Simulation summary

Crystal	Symmetry	Case	Method	Result
cubic ordered In$_{0.5}$Ga$_{0.5}$F$_3$	Fm$\bar{3}$m	-	r2SCAN	calculated band gap E$_g$ 5.08 eV
rhombohedral CsTbS$_2$	R$\bar{3}$m	(0001)-oriented surface, terminated by a half layer of Cs, with S beneath	r2SCAN+rVV10	mean in-plane tensile surface stress 0.2 N/m